Calculated properties

| formula | space group | case | method | remark | result |
|---|---|---|---|---|---|
| BaAg2SnTeS3 | P1 | - | DFT-HSE06 | - | ε_inf 6.40; refractive index n 2.53; birefringence magnitude 0.255; below-gap reflectance 0.188; electronic polarizability α_e 32.9 Å³ per formula unit |
| Cu3TiO4 | P2/m | - | r²SCAN+U and HSE06 | - | frequency of the most intense IR-active phonon 280 cm⁻¹; intensity of the strongest infrared line 3308 km/mol; total infrared intensity 7341 km/mol; highest polar LO phonon frequency 776 cm⁻¹ |
| calcium fluoride | Fm-3m | La on the Ca site adjacent to a Ca vacancy | DFT-r2SCAN | - | complex binding energy for La(Ca)^1+ + V(Ca)^1- ⇌ (La(Ca)-V(Ca))^0 (positive = bound) 0.71 eV; complex binding energy for La(Ca)^1+ + V(Ca)^2- ⇌ (La(Ca)-V(Ca))^1- (positive = bound) 1.19 eV |
| ZrFeIrAl | F-43m | - | DFT-r2SCAN | - | C11 357 GPa; C12 130 GPa; C44 120 GPa |
| Ag2BeSnS4 | I-4 | N on the S site, under the most favorable growth conditions for the defect | r²SCAN with HSE06 band edges | - | formation energy ΔE_f with the Fermi level at the center of the bandgap 2.96 eV |
| Li2Tl2ThS4 | C2/m | - | DFT-r2SCAN | - | energy above the ground-state hull 34 meV/atom; cohesive energy per atom 4.19 eV atom⁻¹; ρ 5.92 g/cm^3; DFT+SOC formation energy -1.370 eV atom⁻¹ |
| Fe2Al | P-3m1 | (10-10) face, terminated by a half layer of Al, with Fe beneath | DFT-r2SCAN | - | isotropic surface stress f (tensile positive) 2.4 N/m |
| SrRh2O4 | Pnma | - | DFT-r2SCAN | - | shear modulus 87.0 GPa; modulus of elasticity 227 GPa; Poisson's ratio 0.30; ρ 7.38 g/cm^3; bulk modulus (K) 190 GPa; A_U 0.24 |
| TaOBr2I | C2/m | - | DFT (LDA) | - | calculated E_gap 1.19 eV |
| BaSr2Au4 | I-42d | - | DFT-r2SCAN | - | imaginary part of the dielectric constant due to interband transitions at 3 eV 9.6; imaginary part of the dielectric constant due to interband transitions at 5 eV 5.3 |
| half-Heusler ScPdSb | - | (111) face, Sb-terminated, with Pd beneath, from the bulk band edges | DFT-r2SCAN | - | surface ionisation energy 4.96 eV |
| brownmillerite Ca2FeGaO5 | - | (001) face, terminated by 2 O, with O beneath, from the bulk band edges | r²SCAN+U | - | surface ionisation energy 5.70 eV |
| Cs4OsO4 | I4/m | - | DFT-r2SCAN | - | formation energy from the elements -1.41 eV atom⁻¹ |
| Zr4Co | I4/m | - | r²SCAN+SOC | - | magnetization due to electron spin 0.15 T |
| C7H9NO | Pc | - | r²SCAN+rVV10 | - | number of electrons in occupied 2p states per N atom 4.0; band center ε_2p − E_VBM of occupied N states -5.67 eV |
| Ca3IrZn2 | Pnma | - | DFT-r2SCAN | - | average Bader charge of Ca 1.31 e; average Bader charge of Ir -1.98 e; average Bader charge of Zn -0.98 e |
| Pb3SnS4 | R-3m | +2.4% (0001) biaxial strain | HISS | - | calculated lowest direct bandgap 0.747 eV; energy difference ΔE with respect to the unstrained lattice 8.344 meV/atom; average in-plane stress (σ_xx + σ_yy)/2 (tensile > 0) 2.110 GPa |
| AgAlSiO4 | I-4 | - | SevenNet-0+D3(BJ) (machine-learned potential) | - | formation energy from the elements -2.34 eV atom⁻¹ |
| Zr2TiSSe5 | Cm | under 1 GPa | HSE06+D3(BJ) | - | calculated E_gap 0.30 eV |
| Ti2In2N | R-3m | - | r²SCAN, for the best-conducting or the mean polarisation | above a zero of ε1 at 0.81 eV that is too damped to count | energy of the lowest-lying plasmon mode for the most conducting or the mean polarization 13.78 eV |
| Sc2MgAg2 | P4/mbm | - | DFT-r2SCAN | - | average Bader charge of Sc 1.51 e; average Bader charge of Mg 1.19 e; average Bader charge of Ag -2.10 e |
| Cu7Sn | Fm-3m | - | DFT-r2SCAN | - | imaginary part of the dielectric constant due to interband transitions at 3 eV 8.9; imaginary part of the dielectric constant due to interband transitions at 5 eV 6.0 |
| BaSb2Se4 | Cmcm | - | r²SCAN+rVV10 | - | formation energy from the elements -0.87 eV atom⁻¹ |
| low-temperature trivanadium pentoxide | - | - | r²SCAN+U | - | electron effective mass m* 9.90 mₑ |
| rock salt cadmium(II) sulfide | - | +0.5% (110) biaxial strain | DFT-PBEsol | - | lowest optical phonon frequency at Γ (imaginary shown as negative) 132.4 cm⁻¹ |
| lanthanum silver oxysulfide | P4bm | - | DFT-r2SCAN | - | bulk modulus (K) 73.4 GPa |
| non-crystalline La0.65Al0.35O1.5 | - | - | r²SCAN with HSE06's shift | a learned potential made the glass | calculated optical band gap (Tauc) 5.34 eV; refractive index at 633 nm 1.949 |
| Sr2YScAg4Zn4 | C2/m | shear strain of +2.25% between the [001] and [010] directions | DFT-HSE06 | - | density of states within about 0.4 eV of the Fermi energy 0.639 states/eV per atom; energy difference ΔE with respect to the unstrained lattice 0.298 meV/atom; shear stress component 0.196 GPa |
| potassium nitrite | P21/c | - | DFT-r2SCAN | - | electric field gradient V_zz at K -0.77 ×10²¹ V/m²; η of the EFG at K 0.97; K quadrupolar coupling magnitude 1.13 MHz; max. NQR freq. (K) 0.646 MHz; electric field gradient V_zz at N -12.0 ×10²¹ V/m²; η of the EFG at N 0.34 |
| C4H6ClLiN2 | Pca21 | - | r²SCAN+rVV10 | - | bulk modulus B_0 9 GPa |
| Sr3In2Ga3 | Cmcm | - | DFT-r2SCAN | - | imaginary part of the dielectric constant due to interband transitions at 0.5 eV 28; imaginary part of the dielectric constant due to interband transitions at 0.75 eV 21; imaginary part of the dielectric constant due to interband transitions at 1 eV 20; imaginary part of the dielectric constant due to interband transitions at 1.25 eV 23; imaginary part of the dielectric constant due to interband transitions at 1.5 eV 28; imaginary part of the dielectric constant due to interband transitions at 2 eV 26 |
| Pb2Ti4O9F2 | C2/m | - | DFT-r2SCAN | - | K/G 2.15; longitudinal sound velocity v_L 5.84 km/s; shear wave velocity 3.13 km/s; average acoustic velocity 3.50 km/s; Debye temperature 449 K; κ_L,min 1.3 W/(m·K) |